Simulation summary

- CsRbCd2Sb2 in P-3m1: r2SCAN+rVV10 shifted to the HSE06 gap refractive index perpendicular to the c axis at 589 nm 3.76, refractive index for 589 nm light polarised parallel to the c-axis 2.62
- Tl2UF7 in C2/c: r2SCAN+U shifted to the HSE06 gap RI at 589 nm (10° from the c axis) 1.75, refractive index along the b axis at 589 nm 1.77, refractive index at 589 nm nearly parallel to a* 1.79
- Pb3O(OH)2I2 in C2/m: r2SCAN shifted to the HSE06 gap+SOC n(589 nm) at 29° from the a axis 2.21, refractive index along the b axis at 589 nm 2.38, RI at 589 nm (12° from the c axis) 2.62
- La3AgSnSe7 in P63: r2SCAN+rVV10 shifted to the HSE06 gap refractive index perpendicular to the c axis at 589 nm 3.09, refractive index for 589 nm light polarised parallel to the c-axis 3.08